[r²SCAN] ordered Sr0.5Ca0.5PdH2 (space group Pmma): volume of the unit cell (16 atoms) = 208.6 Å³
[HISS] InTeS (space group Cmcm): volume of the unit cell = 312.2 Å³, number of atoms in the cell = 12